Simulation summary

r2SCAN+rVV10 gives KPrS2 in R-3m an electron effective mass of 0.56 m0.
DFT-HSE06 gives N on P's site next to a vacancy of In in zinc-blende InP in F-43m (remark: N_P–v_In(+1) can rearrange into a lower defect; the host may rearrange around N_P–v_In(+1); N_P–v_In can rearrange into a lower defect) a (1+/2-) charge transition level above the VBM of 0.76 eV and a (1+/2-) charge transition level below the CBM of 0.59 eV.
Measurements on Pr2Zr2O7 (Fd-3m) find a density of 6270 kg/m³. DFT-r2SCAN gives pyrochlore Pr2Zr2O7 a shear elastic modulus of 92.8 GPa, a Young's modulus of elasticity of 236 GPa, a Poisson's ratio (μ) of 0.27, a D_calc of 6.14 g/cm³, a bulk modulus under hydrostatic loading of 174 GPa and an elastic anisotropy index Aᵁ of 0.00.
DFT-r2SCAN predicts that AlVO4 in C222_1 has an E above hull of 40 meV atom⁻¹, an atomization energy per atom of 6.09 eV atom⁻¹ and a D_calc of 1.89 g/cm³.
DFT-r2SCAN predicts that Y6Mg5In in Cmmm has a ΔE_f of -0.22 eV atom⁻¹.
DFT-r2SCAN gives Mn2CoAl in F-43m a shear elastic modulus of 93 GPa and a Young's modulus of elasticity of 215 GPa.
r2SCAN+U+rVV10 predicts that CsTlV2Br8 in R-3 has a local magnetic moment on V of 1.76 μB.
r2SCAN+rVV10 predicts that RbNaSn2Br6 in R3 has an E above hull of 64 meV atom⁻¹, an atomization energy per atom of 3.00 eV atom⁻¹, a D_calc of 3.87 g/cm³ and a ΔE_f with SOC of -1.217 eV atom⁻¹.
DFT-r2SCAN predicts that SrMgZn2Ga in I4mm has a real dielectric function ε_1(633 nm) of -7.3 and an imaginary permittivity ε″ at 633 nm of 21.
r2SCAN+rVV10 predicts that Na2SrCl4 in Cmcm has a ΔE_f of -2.45 eV atom⁻¹.
r2SCAN + SOC gives electrons in AgGeSbO5 in C2/c (remark: The undoped crystal's own electrons and holes change the coefficient by 10 μV/K or more up to 10¹⁸ per cm³ at 900 K, and the second set's often at heavier doping and lower temperature too. Those values hang on the gap, and on giving electrons and holes the same relaxation time. r2SCAN usually makes a gap too narrow. HSE06 gives these bands a gap of 2.05 eV) a Seebeck coefficient at 600 K and a carrier concentration of 1e+18 cm⁻³ of -435 μV/K, a Seebeck coefficient at 600 K and a carrier concentration of 1e+19 cm⁻³ of -242 μV/K and a Seebeck coefficient at 600 K and a carrier concentration of 1e+20 cm⁻³ of -86 μV/K.
DFT-r2SCAN predicts that EuPt2Si2 in P4/nmm has a product of resistivity and electron mean free path along the least favourable axis of 32.4 ×10⁻¹⁶ Ω m².
DFT-r2SCAN predicts that the (11-20) surface of HgIn2Te4 in R3 has a surface formation energy of 0.26 J/m².
DFT-r2SCAN gives La2ZrAu3Al4 in P-4m2 a CIELAB lightness L* of 77, a CIE 1976 a* coordinate of 3, a b* (CIELAB color) of 3 and a colour coordinate C* (CIELAB) of 4.
r2SCAN+rVV10 predicts that F-43m AlP(100) on P63/mmc CuAlO2(10-10), fit 2 has a shortest interfacial contact distance of 1.78 Å.
DFT-r2SCAN gives Nb4Pt in C2/m a product of resistivity and electron mean free path along the least favourable axis of 11.0 ×10⁻¹⁶ Ω m².